Simulation summary

With r²SCAN+rVV10, we obtain for orthorhombic La2AgGaTe5 (space group Cmc21, No. 36) an occupied Ga 4s band centre relative to the VBM of -6.97 eV, a 4p orbital population per Ga atom (occupied states) of 1.9, a 5s orbital population per Te atom (occupied states) of 1.7, an occupied Te 5s band centre relative to the VBM of -10.79 eV, a 5p orbital population per Te atom (occupied states) of 4.4 and an occupied Te 5p band centre relative to the VBM of -2.32 eV.
Calculations on monoclinic PbCdInCl5 (space group C2/c, No. 15) with r²SCAN+rVV10 yield an occupied In 5s band centre relative to the VBM of -1.65 eV, a 5p orbital population per In atom (occupied states) of 0.7, a 3p orbital population per Cl atom (occupied states) of 5.5 and an occupied Cl 3p band centre relative to the VBM of -2.34 eV.
Calculations on HfSe2IBr (space group P-1) with r²SCAN+rVV10 yield an occupied Br 4p band centre relative to the VBM of -3.06 eV.
With r²SCAN+rVV10, we obtain for monoclinic Rb2NaPaTe4 (space group P2/m, No. 10) an occupied Te 5s band centre relative to the VBM of -9.81 eV, a 5p orbital population per Te atom (occupied states) of 4.7 and an occupied Te 5p band centre relative to the VBM of -1.39 eV.
Calculations on monoclinic Ga2Te5 (space group C2/m, No. 12) with r²SCAN+rVV10 yield an occupied Te 5p band centre relative to the VBM of -2.64 eV.
With r²SCAN+rVV10, we obtain for triclinic Rb2SnTe2Se (space group P-1, No. 2) an occupied Te 5s band centre relative to the VBM of -9.68 eV, a 5p orbital population per Te atom (occupied states) of 4.8, an occupied Te 5p band centre relative to the VBM of -0.86 eV, a 4p orbital population per Se atom (occupied states) of 4.7 and an occupied Se 4p band centre relative to the VBM of -2.03 eV.
With r²SCAN+rVV10, we obtain for orthorhombic Ag5AsSe4Cl2 (space group Amm2, No. 38) an occupied Se 4p band centre relative to the VBM of -2.88 eV, a 3p orbital population per Cl atom (occupied states) of 5.6 and an occupied Cl 3p band centre relative to the VBM of -3.36 eV.
With r²SCAN+rVV10, we obtain for orthorhombic K2PbInBr5 (space group Cmc21, No. 36) an occupied In 5s band centre relative to the VBM of -2.38 eV, a 5p orbital population per In atom (occupied states) of 0.8, a 4p orbital population per Br atom (occupied states) of 5.5 and an occupied Br 4p band centre relative to the VBM of -2.18 eV.
Calculations on monoclinic K3La2ScTe6 (space group C2/m, No. 12) with r²SCAN+rVV10 yield an occupied Sc 3d band centre relative to the VBM of -1.61 eV, a 5s orbital population per Te atom (occupied states) of 1.8, an occupied Te 5s band centre relative to the VBM of -9.86 eV, a 5p orbital population per Te atom (occupied states) of 4.8 and an occupied Te 5p band centre relative to the VBM of -1.46 eV.
Calculations on orthorhombic PtIn10S10 (space group Pbam, No. 55) with r²SCAN+rVV10 yield an occupied S 3p band centre relative to the VBM of -2.65 eV.